Simulation summary

At the r²SCAN level, Y₆AuS₅ [#12] shows a width of hyperbolic range of 0.00 eV and a mean interband ε2 from 800 to 2500 nm of 32.